With AM05, we obtain for LiRhGa2 (space group Fm-3m) a cell volume (Z = 4) of 213.9 Å³.
With r²SCAN, we obtain for monoclinic RuMo₁₅W₁₆ (space group Cm, #8) a cell volume of 1006 Å³ and a number of atoms in the cell of 64.
With r²SCAN+rVV10, we obtain for RuWO6 (space group P-1) a cell volume (Z = 4) of 381.8 Å³.
With r²SCAN+rVV10, we obtain for RuIrO4 (space group Cmmm) a cell volume of 125.4 Å³, a number of atoms in the cell of 12 and a volume per atom of 10.45 Å³.